First-principles data

Calculations on the (101) surface of Bi₂SeS₂ (#71) (half a plane of Se termination above S) with r2SCAN+rVV10 yield an average surface stress (fxx + fyy)/2 (positive in tension) of 0.1 N/m.

With r2SCAN+rVV10 with HSE06 band edges, we obtain for the K_Ba defect in BaTe (#194) (in the growth environment that most promotes this defect) (remark: further charges may be stable) an E_f(q = +1, EF = E_VBM) of 1.00 eV, an E_f(q = 0, EF = E_VBM) of 0.79 eV and an E_f(q = -1, EF = E_VBM) of 0.89 eV.

Calculations on LaKRb₂Br₆ (#14) with r2SCAN+rVV10 yield a modulus of the potassium nuclear quadrupole coupling e²Qq/h of 0.894 MHz, a position of the highest-frequency peak in the potassium NQR spectrum of 0.457 MHz, a La-site Vzz of 1.34 ×10²¹ V/m², a quadrupole asymmetry parameter for lanthanum of 0.86, a modulus of the lanthanum nuclear quadrupole coupling e²Qq/h of 6.65 MHz and a position of the highest-frequency peak in the lanthanum NQR spectrum of 1.31 MHz.

With r²SCAN, we obtain for ordered YIn₁.₅Al₁.₅ (#47) a C11 of 129 GPa, a C12 of 39.6 GPa, a C13 of 36.5 GPa, a C22 of 129 GPa, a C23 of 37.3 GPa and a C33 of 129 GPa.

Calculations on PbSnS₂ (#47) with GGA-PBEsol yield a volume per atom of 25 Å³ per atom.

With r²SCAN, we obtain for the neutral V_O defect in TiMgGe₃O₉ (#2) a change in total cell magnetization due to one vacancy of 0.00 Bohr magnetons.

Calculations on ZnScAlO4 (Imma) with r²SCAN yield a shortest Al–O bond length of 1.91 Å, a shortest Zn–O bond length of 1.96 Å and a shortest Sc–O bond length of 2.07 Å.

With r²SCAN, we obtain for TiSr₂BaO₅ (#71) (at a temperature of 300 K) a 50% thermal conductivity accumulation frequency at 100 nm grain size of 105 1/cm and a 90% thermal conductivity accumulation frequency at 100 nm grain size of 341 1/cm.

With HSE06 + spin-orbit coupling, we obtain for p-type carriers in AlRb₆Sb₃ (#11) a thermopower at 900 K for a doping level of 1e+18 cm⁻³ of 162 μV K⁻¹, a thermopower at 900 K for a doping level of 1e+19 cm⁻³ of 447 μV K⁻¹, a thermopower at 900 K for a doping level of 1e+20 cm⁻³ of 258 μV K⁻¹ and a thermopower at 900 K for a doping level of 1e+21 cm⁻³ of 68 μV K⁻¹.

Calculations on NaLaOTe (#129) with SevenNet-l3i5 (machine-learned potential) yield a formation enthalpy of -2.2 eV/atom.

Calculations on the (112̄2) surface of PbSb2O6-type CaSb₂O₆ with r²SCAN yield a surface energy per unit area of 1.2 J/m^2.

With r2SCAN+rVV10, we obtain for glassy Ge₂₂S₃₉Sb₂₀Se₁₉ (remark: a learned potential made the glass) a mass per unit volume of 4.07 g/cm3.

Calculations on Fm-3m ThN(100) on Pnnm FeAs2(101) with r2SCAN+rVV10 yield a minimum atom–atom distance between film and substrate of 2.87 Å and an interface dipole barrier of -2.52 eV.

With r²SCAN, we obtain for the (101) surface of NaBC4O8 (Cmcm) (ending in half a plane of O over half a plane of O, half a plane of C, half a plane of NaB, half a plane of C, half a plane of O, half a plane of O and 2 O, from the bulk band edges) a surface electron affinity (EA) of 4.0 eV.

Calculations on Lu₂SrO₄ (#227) with r²SCAN yield an energy above hull (E_hull) of 39 meV/atom, a cohesive energy Ec of 6.71 eV/atom and a theoretical density of 7.51 g/cm3.

With r2SCAN and r2SCAN+rVV10, we obtain for LiTcO₄·3H₂O (#186) (remark: signs depend on the cell's orientation) an electronic contribution to the electro-optic coefficient r13 of -0.54 pm/V, an electronic contribution to the electro-optic coefficient r33 of -0.18 pm/V and an electronic contribution to the electro-optic coefficient r51 of -0.59 pm/V.

With r2SCAN+rVV10, we obtain for Bi₃In₂Mg₂ (#2) a N(EF) with SOC of 0.30 per eV per atom.

Calculations on BP(110) (F4̄3m) covered by TaB₂(101̄2) (P6/mmm) with r2SCAN+rVV10 with HSE06 band edges (remark: this method failed a lab check: a barrier's change between two metals on one substrate) yield an n-type Schottky barrier height of 1.23 eV and a p-type Schottky barrier height of 0.722 eV.

Calculations on AmLa₂O₅ (#15) with r²SCAN yield an energy above hull (E_hull) of 16 meV/atom, a cohesive energy Ec of 6.49 eV/atom, a theoretical density of 7.59 g/cm3 and an energy of formation including the spin-orbit interaction of -3.496 eV/atom.

With HSE, we obtain for SrS2O7 (P-1) a calculated smallest valence-to-conduction band separation at the same k-point of 7.45 eV and a calculated electronic band gap Eg with SOC included of 7.42 eV.

With GGA-PBEsol, we obtain for CuAg₂NiO₄ (#10) ((001) in-plane biaxial strain of +1%) a DOS near EF (about ±0.2 eV) of 0.550 states/eV per atom, a spin polarization P close to the Fermi level of -20.03 % and a maximum local spin moment of 0.445 Bohr magnetons.

Calculations on PdNi₃TiZr₂As₄ (#6) with r²SCAN yield a C44 of 76.0 GPa, a C55 of 54.0 GPa, a C66 of 70.9 GPa, a C15 of 6.4 GPa, a C25 of 0.0 GPa and a C35 of 6.2 GPa.

Calculations on WZnO₃F₂ (#63) with r²SCAN yield an energy above hull (E_hull) of 14 meV/atom, a cohesive energy Ec of 5.24 eV/atom, a theoretical density of 6.30 g/cm3 and an energy of formation including the spin-orbit interaction of -2.409 eV/atom.

With r²SCAN, we obtain for Ti6RhAu (Pm-3) a logarithmic volume derivative of the magnetic moment of 1.82 and a bulk modulus of 150 GPa.